Simulation summary

GePb$_{2}$O$_{6}$ (C2) / MACE-MPA-0 (machine-learned potential) / unit cell volume (Z = 2) 248.6 Å³
Ba$_{2}$Sr$_{2}$Pd$_{11}$Cd$_{2}$ (R$\bar{3}$m) / DFT (r2SCAN) / unit cell volume (hexagonal axes) 1085 Å³ / number of formula units Z 3